Calculated properties

ordered Hf₀.₅Ti₀.₅Si₀.₇₅Ge₀.₂₅ in No. 6 | PET-MAD-S 1.6 (machine-learned potential) | conventional cell volume (8 atoms) 129.6 Å³ | volume per atom 16.20 Å³